DFT results

CaMgLi (#107) was studied in HSE06, where its volume of the conventional unit cell equals 167.5 Å³ and its number of atoms in the cell equals 6. AuNi$_2$In (#22) was studied in PBEsol, where its conventional cell volume (Z = 4) equals 227.6 Å³ and its volume per atom equals 14.23 Å³. Within r2SCAN, In$_3$AsSb$_2$ (#156) is found to have a unit-cell volume of 197.7 Å³, a number of atoms in the cell of 6 and a volume per atom of 32.95 Å³. Ga$_2$MoO$_6$ (#150) was studied in r2SCAN+U, where its cell volume equals 275.4 Å³, its number of atoms in the cell equals 27 and its volume per atom equals 10.20 Å³. Ca3Al2Ge3O12 (Ia-3d) was studied in r2SCAN, where its unit-cell volume equals 1782 Å³ and its number of formula units Z equals 8. Within r2SCAN, RuIrZnSn (#216) is found to have a conventional cell volume (16 atoms) of 240.0 Å³ and a volume per atom of 15.00 Å³. hcp magnesium (#194) was studied in PBEsol, where its unit cell volume (2 atoms) equals 45.06 Å³. diniobium nitride (#194) was studied in r2SCAN, where its volume of the unit cell equals 81.47 Å³ and its number of atoms in the cell equals 6. Within LDA, TaVCN (P3m1) is found to have a unit-cell volume of 38.97 Å³ and a number of atoms in the cell of 4. Within r2SCAN, RuRe2O6 (Pbcn) is found to have a unit-cell volume of 371.9 Å³ and a number of formula units Z of 4. chromium disulfide (#136) was studied in r2SCAN+rVV10, where its conventional cell volume (6 atoms) equals 105.7 Å³. Sr$_2$Ge$_3$O$_8$ (#12) was studied in r2SCAN+rVV10, where its unit cell volume equals 325.5 Å³, its number of atoms in the cell equals 26 and its volume per atom equals 12.52 Å³. Ru$_6$CoCu (#200) was studied in PBEsol, where its unit cell volume equals 104.6 Å³ and its number of formula units Z equals 1. titanium disulfide (#164) was studied in PBE+D3(BJ), where its volume of the conventional unit cell (3 atoms) equals 53.72 Å³. TiSnTe$_4$ (#156) was studied in vdW-DF3-opt1, where its cell volume equals 175.5 Å³ and its number of formula units Z equals 1. KBiIrO$_6$ (#44) was studied in r2SCAN, where its unit cell volume equals 567.4 Å³ and its number of formula units Z equals 4. Within r2SCAN, SrPt$_2$GeAl (#119) is found to have a cell volume (10 atoms) of 199.7 Å³. Within r2SCAN+rVV10, NaO3 (Imm2) is found to have a unit cell volume of 101.4 Å³ and a number of atoms in the cell of 8. Fe$_3$Pd$_4$Ni$_2$ (#12) was studied in EAM (force field), where its conventional cell volume (Z = 2) equals 235.2 Å³. Sc$_2$Ni$_3$Si (#194) was studied in r2SCAN, where its conventional cell volume equals 163.4 Å³ and its number of atoms in the cell equals 12. Within r2SCAN+rVV10, Y$_2$Mg$_4$C$_3$Se (#164) is found to have a unit cell volume of 159.3 Å³ and a number of atoms in the cell of 10. ScFeB2 (Pnma) was studied in r2SCAN, where its conventional cell volume equals 162.9 Å³, its number of atoms in the cell equals 16 and its volume per atom equals 10.18 Å³. Within BLYP, lead titanate (#160) is found to have a unit cell volume (hexagonal axes) of 203.4 Å³ and a number of formula units Z of 3. Within r2SCAN+rVV10, Sb$_4$AsTe$_7$ (#164) is found to have a volume of the conventional unit cell (Z = 1) of 377.5 Å³ and a volume per atom of 31.46 Å³. RuTaO$_4$ (#65) was studied in MACE-MPA-0 (machine-learned potential), where its unit cell volume equals 139.5 Å³ and its number of formula units Z equals 2. MgAg2SnS4 (P-42m) was studied in r2SCAN, where its unit-cell volume (8 atoms) equals 190.9 Å³ and its volume per atom equals 23.87 Å³. Li$_2$SrGeSe$_4$ (#121) was studied in PET-OMat-S (machine-learned potential), where its cell volume V equals 397.0 Å³, its number of atoms in the cell equals 16 and its volume per atom equals 24.81 Å³. Within PET-OMat-S (machine-learned potential), LiCdPSe$_4$ (#82) is found to have a cell volume (Z = 2) of 396.0 Å³. BaPb$_3$Te$_4$ (#65) was studied in r2SCAN, where its unit-cell volume (16 atoms) equals 595.4 Å³. LiCrO2 (R3m) was studied in r2SCAN+rVV10, where its cell volume (hexagonal axes, 36 atoms) equals 311.4 Å³ and its volume per atom equals 8.650 Å³. TaPd$_6$In (#123) was studied in PET-OMat-S (machine-learned potential), where its unit cell volume (Z = 1) equals 127.8 Å³. ZrFe$_4$SiGe (#65) was studied in r2SCAN (remark: doubtful), where its unit cell volume equals 386.0 Å³ and its number of formula units Z equals 4.